## AuIn2 in Fm-3m
r²SCAN results
cell volume V: 283.8 Å³
number of atoms in the cell: 12